Calculated properties

1. rock-salt zirconium monoboride (space group Fm-3m): MACE-MPA-0 (machine-learned potential) (remark: without LO-TO splitting) maximum zone-center phonon frequency (no LO-TO splitting) 230 1/cm
2. trigonal PdZrSe2 (space group P3m1): r2SCAN meta-GGA (remark: without LO-TO splitting) maximum zone-center phonon frequency (no LO-TO splitting) 219 1/cm
3. cubic HgZnAs (space group F-43m): DFT (PBEsol) (remark: without LO-TO splitting) maximum zone-center phonon frequency (no LO-TO splitting) 100 1/cm
4. monoclinic LuBi2S4Cl (space group C2/m): r2SCAN+rVV10 (remark: without LO-TO splitting) maximum zone-center phonon frequency (no LO-TO splitting) 316 1/cm
5. hexagonal LaInGe (space group P63/mmc): PET-OMAD-S (machine-learned potential) (remark: without LO-TO splitting) maximum zone-center phonon frequency (no LO-TO splitting) 217 1/cm
6. monoclinic NaHg2TaF8 (space group P2/m): HSE06 hybrid DFT (remark: without LO-TO splitting) maximum zone-center phonon frequency (no LO-TO splitting) 698 1/cm
7. Mo3Ni (space group Pm-3m): PET-OMAD-S (machine-learned potential) (remark: without LO-TO splitting) maximum zone-center phonon frequency (no LO-TO splitting) 243 1/cm
8. monoclinic HgPt4S5 (space group P2/c): r2SCAN+rVV10 (remark: without LO-TO splitting) maximum zone-center phonon frequency (no LO-TO splitting) 468 1/cm